r2SCAN run on cubic RuTaAs in F4̄3m, No. 216, calculated at 300 K finished: cubic force at classical thermal amplitudes (% of harmonic) = 11, percent 4-phonon contribution to τ⁻¹ of heat-carrying phonons = 2, percentage contribution of tunneling to thermal conductivity = 0.00